Calculated properties

ScLiCs2F6 (Fm-3m) by HSE06 hybrid DFT → unit cell volume (Z = 4) 662.0 Å³, volume per atom 16.55 Å³
NiCoFe (I4mm) by DFT (PBEsol) → volume of the conventional unit cell 63.99 Å³, number of atoms in the cell 6, volume per atom 10.66 Å³
BiLa4As2Te (P2/m) by HSE06 hybrid DFT → unit cell volume (Z = 1) 256.8 Å³, volume per atom 32.10 Å³
V4GaSnC2 (P-6m2) by HSE06 hybrid DFT → unit cell volume 98.56 Å³, number of atoms in the cell 8
Cd4Y2Mg (C2/m) by DFT (PBEsol) → conventional cell volume (14 atoms) 327.6 Å³
CaMgRb2F6 (Fm-3m) by DFT (PBE) → unit cell volume 640.3 Å³, number of atoms in the cell 40
marcasite-type RuP2 (Pnnm) by B3LYP → cell volume V (Z = 2) 90.06 Å³, volume per atom 15.01 Å³
K3CaB2O6 (C2/m) by r2SCAN meta-GGA → unit cell volume 354.7 Å³, number of formula units Z 2
Cu2AsF6 (C2/c) by r2SCAN+rVV10 → volume of the unit cell 477.0 Å³, number of atoms in the cell 36
WSeF2 (P31m) by r2SCAN+U+rVV10 → unit cell volume 430.8 Å³, number of formula units Z 6, volume per atom 17.95 Å³
AuPtRhHf (Pmmm) by optB86b-vdW → volume of the unit cell (4 atoms) 64.69 Å³
W2TeS6O3 (Cmmm) by PET-OMat-S (machine-learned potential) → unit cell volume 561.5 Å³, number of formula units Z 2
VSnAs2Cl2 (P2/m) by rVV10 → cell volume (Z = 1) 136.8 Å³
MgLa2Te4 (Fd-3m) by r2SCAN meta-GGA → conventional cell volume (Z = 8) 2192 Å³
Ag2RaF8 (I-4) by r2SCAN meta-GGA → volume of the unit cell (Z = 4) 718.5 Å³
CaIn3 (Pm-3m) by DFT (PBEsol) → volume of the conventional unit cell 99.59 Å³, number of formula units Z 1